Simulation summary

According to TM, 1T-HfS2 (P-3m1) has a computed lowest direct band-gap energy E_dir of 1.953 eV.